First-principles data

Compound	Space group	Method	Sc 3d partial density of states at the Fermi level per eV per Sc atom	Au 5d partial density of states at the Fermi level per eV per Au atom	Ga 4s partial density of states at the Fermi level per eV per Ga atom	Ga 4p partial density of states at the Fermi level per eV per Ga atom
Sc3Au2Ga3	P-62m, No. 189	r2SCAN	0.66	0.067	0.050	0.34